[r²SCAN] MgHfSb (space group P4/nmm): volume of the conventional unit cell (6 atoms) = 136.2 Å³
[PET-OMat-S (machine-learned potential)] GaAl2P3 (space group P3m1): cell volume = 125.3 Å³, number of formula units Z = 1
[GGA-PBE] Ba2SrNb3O9 (space group P-3m1): unit cell volume (15 atoms) = 207.8 Å³
[r²SCAN] AgS6ScSn2 (space group R3): unit cell volume (hexagonal axes) = 693.6 Å³, number of formula units Z = 3, volume per atom = 23.12 Å³
[BEEF-vdW] Ca2InPt2 (space group C2/c): cell volume V (20 atoms) = 473.3 Å³
[r²SCAN] P2Se2O9 (space group Cc): cell volume (52 atoms) = 620.9 Å³
[r²SCAN] BaNi2AsP (space group I4mm): unit cell volume = 191.9 Å³, number of atoms in the cell = 10, volume per atom = 19.19 Å³
[vdW-DF-cx] Ni2Zr (space group Fd-3m): cell volume = 323.0 Å³, number of atoms in the cell = 24
[PET-OMat-S (machine-learned potential)] Ga2Al3PSb4 (space group R3m): volume of the conventional unit cell (hexagonal axes) = 843.0 Å³, number of formula units Z = 3
[r²SCAN+rVV10] InScTe3 (space group R3m): conventional cell volume (hexagonal axes) = 494.7 Å³, number of formula units Z = 3
[GGA-PBEsol] rock-salt gallium(III) phosphide (space group Fm-3m): volume of the unit cell = 131.9 Å³, number of formula units Z = 4, volume per atom = 16.49 Å³
[N12] PtCu5 (space group P2/m): cell volume = 73.32 Å³, number of atoms in the cell = 6
[PET-OMat-S (machine-learned potential)] Ge2Ni2RuW (space group P4mm): conventional cell volume (6 atoms) = 81.63 Å³
[PBE+D3(BJ)] N2PbTi (space group P3m1): volume of the conventional unit cell (4 atoms) = 68.25 Å³, volume per atom = 17.06 Å³
[r²SCAN] GaRh3Sb (space group P-6m2): unit-cell volume = 82.50 Å³, number of atoms in the cell = 5, volume per atom = 16.50 Å³
[PET-OMAD-S (machine-learned potential)] orthorhombic iridium monosilicide: cell volume V = 111.8 Å³, number of formula units Z = 4
[PET-OMat-S (machine-learned potential)] CdSm2Y (space group P4mm): cell volume V = 121.6 Å³, number of formula units Z = 1
[r²SCAN+rVV10] In3La2NpTe6 (space group C2/m): cell volume V (24 atoms) = 862.6 Å³
[PBE+D3] BiI2SbSe2 (space group P2_1/m): unit cell volume (12 atoms) = 405.7 Å³
[PET-OMat-S (machine-learned potential)] InGa2N2As (space group Cm): cell volume = 198.1 Å³, number of formula units Z = 2
[HSE03] GePdSc (space group P-62m): conventional cell volume = 154.1 Å³, number of formula units Z = 3
[r²SCAN] Cd2LaO6Sb (space group P2_1): cell volume V (20 atoms) = 268.0 Å³
[GGA-PBEsol] AuH2LiS2 (space group Pm): cell volume V = 92.57 Å³, number of atoms in the cell = 6
[LDA] BrCsITl (space group P4/mmm): volume of the conventional unit cell = 173.2 Å³, number of atoms in the cell = 4